Simulation summary

Q: What does hybrid DFT (HSE06) give for a Si self-interstitial (Si_i) in monoclinic Ba2SiSe4 (P2_1/m, no. 11)?
A: The transition level above valence band (-1/-2) is 2.62 eV and the transition level below conduction band (-1/-2) is 0.63 eV.